First-principles data

Ca4Bi4O8IBr3 (Cm) | MACE-MPA-0+D3(BJ) (machine-learned potential) | shear modulus (Hill average): 16.90 GPa | Young's modulus (Hill average): 45.67 GPa | highest zone-centre vibration of the computed cell: 556.4 cm⁻¹ | energy of mixing from CaBiO2I and CaBiO2Br in the Cmcm structure: 4.430 meV/atom | Poisson's ratio (Hill average): 0.352 | longitudinal speed of sound in a polycrystal: 3.488 km/s
Nb5Al (Cmmm) | SevenNet-l3i5 (machine-learned potential) | shear modulus (Hill average): 20.61 GPa | Young's modulus (Hill average): 59.37 GPa | Poisson's ratio (Hill average): 0.440 | longitudinal speed of sound in a polycrystal: 5.058 km/s | transverse speed of sound in a polycrystal: 1.650 km/s | elastic Debye temperature: 213.5 K
HfV2C (Cmmm) | MACE-MPA-0 (machine-learned potential) | shear modulus (Hill average): 36.35 GPa | Young's modulus (Hill average): 100.9 GPa | Poisson's ratio (Hill average): 0.388 | longitudinal speed of sound in a polycrystal: 4.775 km/s | transverse speed of sound in a polycrystal: 2.041 km/s | elastic Debye temperature: 285.5 K
Ti3Mo2Al (P4/mmm) | MACE-MPA-0 (machine-learned potential) | shear modulus (Hill average): 39.93 GPa | Young's modulus (Hill average): 109.6 GPa | elastic constant C11: 226.9 GPa | elastic constant C12: 116.4 GPa | elastic constant C13: 105.7 GPa | elastic constant C33: 190.8 GPa
TiTaW6 (Amm2) | EAM (force field) | shear modulus (Hill average): 125.7 GPa | Young's modulus (Hill average): 323.4 GPa | Poisson's ratio (Hill average): 0.287 | longitudinal speed of sound in a polycrystal: 4.978 km/s | transverse speed of sound in a polycrystal: 2.721 km/s | elastic Debye temperature: 356.4 K
Ga2AlP2N (I-4m2) | PET-OMAD-S (machine-learned potential) | shear modulus (Hill average): 50.80 GPa | Young's modulus (Hill average): 130.9 GPa | elastic constant C11: 180.4 GPa | elastic constant C12: 44.91 GPa | elastic constant C13: 82.59 GPa | elastic constant C33: 144.2 GPa
CaYAu2Sn2 (P-3m1) | PET-MAD-S 1.6 (machine-learned potential) | shear modulus (Hill average): 29.17 GPa | Young's modulus (Hill average): 74.93 GPa | elastic constant C11: 141.5 GPa | elastic constant C12: 59.40 GPa | elastic constant C13: 40.55 GPa | elastic constant C33: 48.84 GPa
CdSO4 (Cmcm) | r2SCAN | shear modulus (Hill average): 29.65 GPa | Young's modulus (Hill average): 76.94 GPa | Poisson's ratio (Hill average): 0.298 | longitudinal speed of sound in a polycrystal: 4.844 km/s | transverse speed of sound in a polycrystal: 2.600 km/s
HgPbO3 (R3c) | PBEsol | shear modulus (Hill average): 44.38 GPa | Young's modulus (Hill average): 118.9 GPa | elastic constant C11: 221.8 GPa | elastic constant C12: 125.0 GPa | elastic constant C13: 87.70 GPa | elastic constant C33: 132.3 GPa
Li2AlBSe4 (I-4) | PET-OMAD-S+D3(BJ) (machine-learned potential) | shear modulus (Hill average): 17.54 GPa | Young's modulus (Hill average): 47.15 GPa | elastic constant C11: 75.30 GPa | elastic constant C12: 31.15 GPa | elastic constant C13: 46.20 GPa | elastic constant C33: 55.81 GPa
FeRhPd2 (P4/mmm), on the lattice of FeRhNi2 | PET-OMat-S (machine-learned potential) | shear modulus (Hill average): 151.2 GPa | Young's modulus (Hill average): 405.9 GPa | elastic constant C11: 555.3 GPa | elastic constant C12: 388.6 GPa | elastic constant C13: 364.8 GPa | elastic constant C33: 516.0 GPa